tetragonal Sr5Mg4Ga (P4/mmm) | r²SCAN | permittivity at 633 nm (ε1) -4.4 | permittivity at 633 nm (ε2) 12
tetragonal La2Pt3CuSn4 (P-4m2) | r²SCAN | permittivity at 633 nm (ε1) 0.76 | permittivity at 633 nm (ε2) 16
orthorhombic Y3Pd2Ag2 (Cmmm) | r²SCAN | permittivity at 633 nm (ε1) -3.8 | permittivity at 633 nm (ε2) 11
tetragonal PdPtSb (P4/nmm) | r²SCAN | permittivity at 633 nm (ε1) -4.1 | permittivity at 633 nm (ε2) 18